formula & symmetry & system & method & remark & maximum zone-center phonon frequency (no LO-TO splitting) [cm^-1] & observed \\
\hline
CsCrCl3 & C2/c & - & r2SCAN+U+rVV10 & without LO-TO splitting & 318 & - \\
LiYSe$_2$ & R3m & - & PBEsol & without LO-TO splitting & 271 & - \\
SnAgGe & F-43m & - & PBEsol & without LO-TO splitting & 137 & - \\
Nb2O5 & Fdd2 & - & r2SCAN & doubtful: it relaxed to a cell whose proportions differ from the given one's by over 8%; without LO-TO splitting & 1000 & Nb2O5 (H, P2/m): highest zone-centre phonon 995 cm⁻¹ (298 K) \\
Ca$_4$CoO$_6$ & R-3c & - & r2SCAN+U & without LO-TO splitting & 585 & - \\
LiPbN & P6$_3$mc & - & PBEsol & without LO-TO splitting & 488 & - \\
W2ZnO4 & Fd-3m & -2.25% biaxial strain in the (111) plane & PET-MAD-S 1.6 (machine-learned potential) & without LO-TO splitting & 718 & - \\
ThNCl & P4/nmm & - & r2SCAN & without LO-TO splitting & 572 & - \\